First-principles data

1. GdPt (space group Pnma): GGA-PBE cell volume (8 atoms) 183.8 Å³
2. V$_{2}$NiGaN (space group P4/mmm, no. 123): GGA-PBEsol cell volume 56.63 Å³, number of atoms in the cell 5, volume per atom 11.33 Å³
3. face-centered cubic Pd: GGA-PBE cell volume (4 atoms) 61.25 Å³
4. Y$_{2}$PtP$_{2}$S (space group P2$_{1}$/m, no. 11): r2SCAN+rVV10 cell volume 239.5 Å³, number of atoms in the cell 12
5. ZrMnCoPb (space group F$\bar{4}$3m, no. 216): r2SCAN+rVV10 (remark: not the ground state; doubtful: the cells may be in different spin or electronic states, so their differences needn't come from the stated change) cell volume 272.7 Å³, number of formula units Z 4
6. WSn$_{3}$Te$_{8}$ (space group P$\bar{6}$m2, no. 187): optB88-vdW cell volume (12 atoms) 383.6 Å³
7. LiZr3TaN6 (space group Ia-3): r2SCAN meta-GGA cell volume (Z = 8) 1045 Å³
8. Hg4Te3S (space group P-43m): PET-OMat-S (machine-learned potential) cell volume 274.5 Å³, number of formula units Z 1
9. PtPd3Si4 (space group P4mm): PET-OMat-S (machine-learned potential) cell volume 116.7 Å³, number of atoms in the cell 8
10. ZnO (space group F$\bar{4}$3m, no. 216): MACE-MPA-0 (machine-learned potential) cell volume 99.40 Å³, number of atoms in the cell 8, volume per atom 12.43 Å³
11. Bi$_{4}$Te$_{4}$SeS (space group P2/m, no. 10): rVV10 cell volume 334.3 Å³, number of formula units Z 1
12. Ba$_{6}$Ca$_{2}$La$_{6}$AgW$_{6}$O$_{36}$ (space group P$\bar{1}$, no. 2): r2SCAN+U+rVV10 cell volume (57 atoms) 800.3 Å³